Q: What does PBEsol give for TiZrVC2 [R3m]?
A: The N(E) within ~0.2 eV of E_F is 0.622 states/eV per atom, the G_H is 71.17 GPa, the Hill-averaged Young's modulus is 186.8 GPa, the single-crystal elastic constant C11 is 358.6 GPa, the single-crystal elastic constant C12 is 61.23 GPa and the single-crystal elastic constant C13 is 87.35 GPa.

Q: What does r2SCAN give for Nb2TiN3 [P-6m2, hexagonal]?
A: The N(E) within ~0.2 eV of E_F is 0.378 states/eV per atom, the G_H is 197.8 GPa, the Hill-averaged Young's modulus is 489.2 GPa, the single-crystal elastic constant C11 is 577.3 GPa, the single-crystal elastic constant C12 is 185.2 GPa and the single-crystal elastic constant C13 is 118.3 GPa.

Q: What does PW91 give for Au2Mg [Fd-3m, cubic]?
A: The N(E) within ~0.2 eV of E_F is 0.420 states/eV per atom.

Task: estimate the PBEsol result for ordered AlSb0.5P0.5 [R-3m, rhombohedral].
Answer: N(E) within ~0.2 eV of E_F 0.372 states/eV per atom, average electron speed at the Fermi level 8.786 10⁵ m/s, G_H 26.44 GPa, Hill-averaged Young's modulus 71.73 GPa, single-crystal elastic constant C11 120.2 GPa and single-crystal elastic constant C12 69.09 GPa

Task: estimate the PBEsol result for antifluorite Mg2Sn [Fm-3m] (+3% biaxial strain in the (001) plane, other dimensions held).
Answer: N(E) within ~0.2 eV of E_F 0.103 states/eV per atom, E_strain 13.82 meV atom⁻¹ and average in-plane stress (tensile positive) 2.673 GPa

Task: estimate the LDA result for Ni3C [P6322, hexagonal].
Answer: N(E) within ~0.2 eV of E_F 0.642 states/eV per atom

Task: estimate the PBEsol result for CuAl6 [R-3].
Answer: N(E) within ~0.2 eV of E_F 0.377 states/eV per atom

Task: estimate the LDA result for Heusler GaPd2Sc.
Answer: N(E) within ~0.2 eV of E_F 0.475 states/eV per atom and average electron speed at the Fermi level 6.260 10⁵ m/s

Q: What does PBEsol give for AlCu2Mo [F-43m, cubic]?
A: The N(E) within ~0.2 eV of E_F is 0.969 states/eV per atom, the average electron speed at the Fermi level is 2.370 10⁵ m/s, the electron spin polarization in an energy window around E_F is 12.70 %, the G_H is 37.42 GPa, the Hill-averaged Young's modulus is 104.2 GPa and the single-crystal elastic constant C11 is 178.4 GPa.

Task: estimate the SCAN result for delta-TiH2 [Fm-3m] (at 6 GPa).
Answer: N(E) within ~0.2 eV of E_F 0.523 states/eV per atom and average electron speed at the Fermi level 2.043 10⁵ m/s

Q: What does PBEsol give for TaN [P63/mmc, hexagonal]?
A: The N(E) within ~0.2 eV of E_F is 0.252 states/eV per atom, the Drude plasma energy ħω_p averaged over directions is 4.851 eV, the intraband plasma energy for polarisation parallel to the basal plane is 5.021 eV, the c-axis Drude plasma frequency is 4.490 eV, the (ρλ)_avg over directions is 15.43 10⁻¹⁶ Ω m² and the basal-plane ρλ is 14.94 10⁻¹⁶ Ω m².

Task: estimate the PBEsol result for C15 Ni2La.
Answer: N(E) within ~0.2 eV of E_F 0.587 states/eV per atom, Drude plasma energy ħω_p averaged over directions 3.678 eV and (ρλ)_avg over directions 15.35 10⁻¹⁶ Ω m²

Task: estimate the PBE result for In2BAs3 [I-4m2, tetragonal] (with the lattice vectors of Ga2BAs3) (remark: doubtful).
Answer: N(E) within ~0.2 eV of E_F 0.069 states/eV per atom

Task: estimate the PBE result for NbTiC2 [P-3m1, trigonal].
Answer: N(E) within ~0.2 eV of E_F 0.361 states/eV per atom and average electron speed at the Fermi level 4.791 10⁵ m/s

Q: What does LDA give for Zn5Ca [P6/mmm, hexagonal] (with the lattice vectors of YZn5)?
A: The N(E) within ~0.2 eV of E_F is 0.323 states/eV per atom.

Q: What does AM05 give for InGaPSb [P4mm] (on the lattice of InGaAsSb)?
A: The N(E) within ~0.2 eV of E_F is 0.384 states/eV per atom and the average electron speed at the Fermi level is 7.637 10⁵ m/s.